MnAl (Pm-3m)
functional: DFT (LDA)
unit cell volume (Z = 1): 23.90 Å³

Ti2CaO4 (Cmcm)
functional: DFT-PBEsol
cell volume: 293.8 Å³
number of formula units Z: 4

Ni4LaCaGe4 (P4/mmm)
functional: DFT (r2SCAN)
unit cell volume: 168.9 Å³
number of formula units Z: 1
volume per atom: 16.89 Å³

Ru5MoTaW (Cm)
functional: SG4
unit cell volume (16 atoms): 230.7 Å³
volume per atom: 14.42 Å³

orthorhombic InLaO3 (Pnma)
functional: DFT (LDA)
unit cell volume (20 atoms): 270.6 Å³

TiMoS4 (Cm)
functional: PBE+D3(BJ)
unit cell volume (12 atoms): 207.9 Å³
volume per atom: 17.32 Å³

Pt7Lu6Na (R-3)
functional: MS2
cell volume (hexagonal axes, 42 atoms): 807.2 Å³

Al3GaSc2 (R-3m)
functional: DFT (r2SCAN)
cell volume (hexagonal axes): 318.5 Å³
number of atoms in the cell: 18

HgAg2SiTe3Se (P1)
functional: r2SCAN+rVV10
unit cell volume (Z = 1): 231.5 Å³

Ru2PbBaO6 (I-42m)
functional: DFT (LDA)
remark: doubtful
conventional cell volume (Z = 2): 243.0 Å³

Nb2Ca4S9 (P63/m)
functional: DFT (r2SCAN)
unit-cell volume: 736.8 Å³
number of atoms in the cell: 30
volume per atom: 24.56 Å³

Cu8Cd (I4/mmm)
functional: SevenNet-l3i5 (machine-learned potential)
volume of the unit cell: 231.7 Å³
number of atoms in the cell: 18

MnTi2Sr3O9 (P63/mmc)
functional: PBE+U
volume of the conventional unit cell: 369.9 Å³
number of formula units Z: 2

CO2 (P63/mmc)
functional: DFT-PBEsol
volume of the unit cell: 125.7 Å³
number of formula units Z: 4

VIr2 (C2/m)
functional: DFT-PBEsol
cell volume V (Z = 4): 163.6 Å³

NbTi4SbO13 (P2/m)
functional: r2SCAN+U
volume of the conventional unit cell (38 atoms): 485.6 Å³
volume per atom: 12.78 Å³

RhRuFeGe (F-43m)
functional: DFT-PBEsol
volume of the unit cell (16 atoms): 209.6 Å³

Yb2Ni12P7 (P-6)
functional: r2SCAN+D4
unit cell volume: 251.2 Å³
number of formula units Z: 1

TiSiC2 (R3m)
functional: PET-OMAD-S (machine-learned potential)
volume of the conventional unit cell (hexagonal axes): 139.7 Å³
number of formula units Z: 3

Fe4Pt3Pd2 (C2/m)
functional: SevenNet-l3i5 (machine-learned potential)
remark: doubtful: it relaxed to a cell whose proportions differ from the given one's by over 8%
unit-cell volume: 251.6 Å³
number of formula units Z: 2
volume per atom: 13.98 Å³

CaH2 (Fm-3m)
functional: DFT-PBEsol
unit cell volume: 154.4 Å³
number of formula units Z: 4

Al2Ga2InP5 (R3m)
functional: PET-OMat-S+D3(BJ) (machine-learned potential)
unit cell volume (hexagonal axes): 636.6 Å³
number of atoms in the cell: 30
volume per atom: 21.22 Å³

PdS2 (Pnnm)
functional: DFT (r2SCAN)
volume of the unit cell (6 atoms): 106.7 Å³

ZnIr (P-6m2)
functional: DFT (r2SCAN)
unit cell volume (2 atoms): 27.66 Å³

WNiF6 (R-3)
functional: r2SCAN+rVV10
unit cell volume (hexagonal axes): 292.7 Å³
number of atoms in the cell: 24

Al4GaAs4Sb (Cm)
functional: DFT-PBEsol
volume of the unit cell (20 atoms): 481.9 Å³

In2PAs (R3m)
functional: DFT-PBEsol
unit cell volume (hexagonal axes): 319.6 Å³
number of atoms in the cell: 12

Sn2CuPd3 (Immm)
functional: DFT-PBEsol
remark: doubtful: it relaxed to a cell whose proportions differ from the given one's by over 8%
cell volume (12 atoms): 200.0 Å³

ZnMgO2 (Cm)
functional: DFT-PBEsol
unit-cell volume: 189.6 Å³
number of formula units Z: 4

BeMg3S2Se2 (R3m)
functional: DFT-PBEsol
volume of the unit cell (hexagonal axes): 528.5 Å³
number of formula units Z: 3

MoTa2Hf (P4/mmm)
functional: PET-MAD-S 1.6 (machine-learned potential)
cell volume V (Z = 1): 73.72 Å³

GaSr2BaNaSbAsTe2 (P21/c)
functional: r2SCAN+rVV10
unit cell volume: 1191 Å³
number of atoms in the cell: 36